DFT results

With DFT-r2SCAN, we obtain for monoclinic Ni3ZnB2 (C2/m) an elastic tensor component C46 of 5.3 GPa.

Calculations on trigonal CaMnTeO6 (P312) with r2SCAN+U yield an elastic tensor component C11 of 271 GPa, an elastic tensor component C12 of 112 GPa, an elastic tensor component C13 of 61.6 GPa, an elastic tensor component C33 of 130 GPa, an elastic tensor component C44 of 49.6 GPa and an elastic tensor component C15 of -14.5 GPa.

With DFT-r2SCAN, we obtain for orthorhombic MgGa3Al2 (Cmmm) an elastic tensor component C44 of 22.0 GPa, an elastic tensor component C55 of 13.5 GPa and an elastic tensor component C66 of 17.0 GPa.

Calculations on triclinic Rb2(C6HO4Cl2)2(C6H2O4Cl2)·6H2O (P-1) with r2SCAN+rVV10 yield an elastic tensor component C44 of 7.0 GPa, an elastic tensor component C55 of 8.2 GPa, an elastic tensor component C66 of 16.8 GPa, an elastic tensor component C14 of -0.6 GPa, an elastic tensor component C15 of 9.5 GPa and an elastic tensor component C16 of -1.9 GPa.

Calculations on monoclinic Ba2Ca2Rh (C2/m) with r2SCAN+rVV10 yield an elastic tensor component C44 of 11.9 GPa, an elastic tensor component C55 of 4.6 GPa, an elastic tensor component C66 of 11.8 GPa, an elastic tensor component C15 of 3.4 GPa, an elastic tensor component C25 of 2.2 GPa and an elastic tensor component C35 of -1.8 GPa.

Calculations on C8H11FeO5 (P21/m) with r2SCAN+rVV10 yield an elastic tensor component C44 of 11.6 GPa, an elastic tensor component C55 of 12.2 GPa, an elastic tensor component C66 of 7.1 GPa, an elastic tensor component C15 of 0.6 GPa, an elastic tensor component C25 of 0.1 GPa and an elastic tensor component C35 of 8.7 GPa.

With r2SCAN+U, we obtain for monoclinic MnTaO4 (C2/m) an elastic tensor component C44 of 50.2 GPa, an elastic tensor component C55 of 46.7 GPa, an elastic tensor component C66 of 48.8 GPa, an elastic tensor component C15 of 1.1 GPa, an elastic tensor component C25 of -12.9 GPa and an elastic tensor component C35 of 9.5 GPa.

Calculations on cubic Zn4Be3Si3O12S (P-43n) with DFT-r2SCAN yield an elastic tensor component C11 of 203 GPa, an elastic tensor component C12 of 103 GPa and an elastic tensor component C44 of 66.5 GPa.

Calculations on trigonal ytterbium diiodide (YbI2) (P-3m1) with r2SCAN+rVV10 yield an elastic tensor component C11 of 35.9 GPa, an elastic tensor component C12 of 8.3 GPa, an elastic tensor component C13 of 7.6 GPa, an elastic tensor component C33 of 21.3 GPa, an elastic tensor component C44 of 6.6 GPa and an elastic tensor component C14 of -2.8 GPa.

With DFT-r2SCAN, we obtain for orthorhombic La5RuSi2 (Pbam) an elastic tensor component C44 of 34.8 GPa, an elastic tensor component C55 of 21.6 GPa and an elastic tensor component C66 of 25.8 GPa.

Calculations on triclinic Ge7Si9 (P1) with DFT-r2SCAN yield an elastic tensor component C44 of 57.9 GPa, an elastic tensor component C55 of 67.2 GPa, an elastic tensor component C66 of 57.9 GPa, an elastic tensor component C14 of 13.3 GPa, an elastic tensor component C15 of 0.0 GPa and an elastic tensor component C16 of 0.0 GPa.

Calculations on Sc2GaB2 (Cmmm) with DFT-r2SCAN yield an elastic tensor component C44 of 141 GPa, an elastic tensor component C55 of 145 GPa and an elastic tensor component C66 of 140 GPa.